At the DFT (r2SCAN) level, Zn₂Ga₃Al₂ (Immm) shows a reflectance at a wavelength of 450 nm of 83 %, a reflectance at a wavelength of 550 nm of 84 %, a reflectance at a wavelength of 633 nm of 81 % and a reflectance at a wavelength of 650 nm of 82 %. At the DFT (r2SCAN) level, chlorine at an interstitial site (Clᵢ) in Sc₂AsS (R-3m) shows a Cl–host binding energy for a single guest atom of -1.93 eV, a change in cell volume induced by one extra chlorine atom of 36.5 Å³ and a change in total magnetization of the cell upon insertion of one Cl atom of 0.00 μB. According to r2SCAN+rVV10, Li₂YAcTe₄ (P2/m) has a formation energy relative to the convex hull of 48 meV/atom, a cohesive energy per atom of 4.22 eV per atom, a mass per unit volume of 5.61 g/cm3 and a DFT+SOC formation energy of -1.532 eV per atom. According to DFT (r2SCAN), CaCu₂S₂ (Pnma) has a density of states effective mass for electrons of 0.34 m₀, a N_c at 300 K of 5e+18 per cm³, a CB1–CB2 separation of 0.19 eV, a valence-band hole effective mass of 0.85 m₀, a density of states effective mass of holes of 1.4 m₀ and a N_v at 300 K of 4.2e+19 per cm³. At the HSE06+SOC level, holes in LiSrBS3 (Pnma) shows a thermopower S with 1e+18 carriers/cm³ at 900 K of 778 uV/K, a thermopower S with 1e+19 carriers/cm³ at 900 K of 580 uV/K, a thermopower S with 1e+20 carriers/cm³ at 900 K of 382 uV/K and a thermopower S with 1e+21 carriers/cm³ at 900 K of 182 uV/K. According to the RPA on formation and cohesion (on r2SCAN's orbitals), Fe₂Co₃ (I4/mmm) (remark: from ferromagnetic hcp Co) has an energy of formation from the elements within the RPA of -0.09 eV per atom. At the HSE06+SOC level, holes in Ag₂BiScS₄ (P2/m) shows a thermopower S with 1e+18 carriers/cm³ at 600 K of 532 uV/K, a thermopower S with 1e+19 carriers/cm³ at 600 K of 343 uV/K, a thermopower S with 1e+20 carriers/cm³ at 600 K of 202 uV/K and a thermopower S with 1e+21 carriers/cm³ at 600 K of 85 uV/K. At the PBEsol+DMFT level, the (100) surface of CrP (I41md) (6.0 Å film) shows a max. long-lived d moment (PM state) of 3.215 μB and a largest instantaneous d-shell moment m_inst of 3.525 μB. According to MACE-MPA-0 (machine-learned potential), Mg₂HgZnS₄ (I-42m) has a heat of formation of -0.9 eV per atom. At the hybrid DFT (HSE06) level, Mg3Se2Te (Imm2) shows an electron effective mass m* of 0.20 m₀. At the hybrid DFT (HSE06) level, GeSb₂S₄ (R-3m) shows a computed smallest valence-to-conduction band separation at the same k-point of 0.79 eV and a computed band gap including spin-orbit coupling of 0.72 eV. According to DFT (r2SCAN), Cr2NiIr2 (C2/m) has a bare intraband plasma frequency ħω_p of 3.05 eV, a smallest eigenvalue of the unscreened plasma frequency tensor of 2.64 eV, a quasi-static Q_LSPR (−ε_1/ε_2) at 633 nm of 0.20, an opaque-surface solar absorptance α_sol of 31 %, a daylight transmittance of a 10 nm film of 10 % and a width of the photon-energy range with hyperbolic dispersion of 0.00 eV.